1. trigonal Ce2UO6 in P-3m1: r2SCAN+U nearest neighbours (U–O) 2.13 Å, nearest neighbours (Ce–O) 2.36 Å
2. trigonal V4Pt2CN in P-3m1: DFT-r2SCAN nearest neighbours (V–N) 1.98 Å, nearest neighbours (V–C) 2.00 Å, nearest neighbours (V–Pt) 2.72 Å
3. K2ScPaTe4 in P2/m: r2SCAN+rVV10 nearest neighbours (Sc–Te) 2.99 Å, nearest neighbours (Pa–Te) 3.11 Å, nearest neighbours (K–Te) 3.40 Å
4. tetragonal Co3IrAl4 in P4/mmm: DFT-r2SCAN nearest neighbours (Co–Al) 2.46 Å, nearest neighbours (Ir–Al) 2.57 Å
5. triclinic C4H10N16O8 in P-1: r2SCAN+rVV10 nearest neighbours (H–N) 1.01 Å, nearest neighbours (O–N) 1.23 Å, nearest neighbours (C–N) 1.30 Å, nearest neighbours (N–N) 1.35 Å
6. rhombohedral K2TaTe3O12 in R-3m: DFT-r2SCAN nearest neighbours (Te–O) 1.93 Å, nearest neighbours (Ta–O) 1.98 Å, nearest neighbours (K–O) 3.13 Å
7. tetragonal Fe3Pd12Ag in P4/mmm: DFT-r2SCAN nearest neighbours (Fe–Pd) 2.67 Å, nearest neighbours (Pd–Pd) 2.71 Å, nearest neighbours (Pd–Ag) 2.75 Å
8. tetragonal Hf4PtGe in P4/mcc: DFT-r2SCAN nearest neighbours (Ge–Ge) 2.70 Å, nearest neighbours (Pt–Pt) 2.70 Å, nearest neighbours (Hf–Pt) 2.82 Å
9. Rh2PtIn in P4/mmm: DFT-r2SCAN nearest neighbours (Rh–In) 2.77 Å, nearest neighbours (Rh–Pt) 2.77 Å
10. Sc2Ru5AlB2 in P4/mbm: DFT-r2SCAN nearest neighbours (Ru–B) 2.18 Å, nearest neighbours (Ru–Al) 2.59 Å, nearest neighbours (Sc–B) 2.62 Å
11. orthorhombic AgIn2Ga in Amm2: DFT-r2SCAN nearest neighbours (Ag–Ga) 2.69 Å, nearest neighbours (In–Ga) 2.78 Å, nearest neighbours (Ag–In) 2.80 Å
12. Ba3AlSi2 in P21/c: DFT-r2SCAN nearest neighbours (Al–Si) 2.42 Å, nearest neighbours (Ba–Si) 3.23 Å
13. monoclinic ZnCrSnF6 in Cc: r2SCAN+U nearest neighbours (Zn–F) 1.94 Å, nearest neighbours (Cr–F) 1.96 Å, nearest neighbours (Sn–F) 2.13 Å
14. tetragonal LaAg8Ga4 in I4/mmm: DFT-r2SCAN nearest neighbours (Ga–Ga) 2.66 Å, nearest neighbours (Ag–Ga) 2.72 Å, nearest neighbours (Ag–Ag) 2.82 Å, nearest neighbours (La–Ag) 3.30 Å
15. tetragonal ZrPd9Cu2 in P4/mmm: DFT-r2SCAN nearest neighbours (Pd–Cu) 2.68 Å, nearest neighbours (Pd–Pd) 2.72 Å, nearest neighbours (Zr–Pd) 2.78 Å
16. trigonal BiFeIO6 in P-31c: DFT-r2SCAN nearest neighbours (I–O) 1.97 Å, nearest neighbours (Fe–O) 2.03 Å, nearest neighbours (Bi–O) 2.39 Å
17. tetragonal La2Rh2Pd4B in P4/mmm: DFT-r2SCAN nearest neighbours (Rh–B) 2.14 Å, nearest neighbours (Pd–B) 2.17 Å, nearest neighbours (Pd–Pd) 2.93 Å, nearest neighbours (La–Pd) 2.98 Å
18. Ba2Zn2Sn in Cmmm: DFT-r2SCAN nearest neighbours (Zn–Zn) 2.77 Å, nearest neighbours (Zn–Sn) 3.10 Å, nearest neighbours (Ba–Zn) 3.41 Å
19. orthorhombic Ag6InO8(NO3) in Fmm2: DFT-r2SCAN nearest neighbours (N–O) 1.25 Å, nearest neighbours (Ag–O) 2.06 Å, nearest neighbours (In–O) 2.34 Å
20. cubic MoFeSb in F-43m: DFT-r2SCAN nearest neighbours (Fe–Sb) 2.54 Å, nearest neighbours (Mo–Fe) 2.54 Å
21. ZrCuZn in Immm: DFT-r2SCAN nearest neighbours (Cu–Zn) 2.53 Å, nearest neighbours (Zr–Zr) 2.80 Å
22. Ba2Ca2Au3 in C2/m: DFT-r2SCAN nearest neighbours (Au–Au) 2.82 Å, nearest neighbours (Ca–Au) 2.93 Å, nearest neighbours (Ba–Au) 3.36 Å
23. V3C2P in P63/mmc: DFT-r2SCAN nearest neighbours (V–C) 2.03 Å, nearest neighbours (V–P) 2.42 Å
24. orthorhombic YW2Fe10 in Immm: DFT-r2SCAN nearest neighbours (Fe–Fe) 2.40 Å, nearest neighbours (W–W) 2.46 Å, nearest neighbours (Y–Fe) 3.00 Å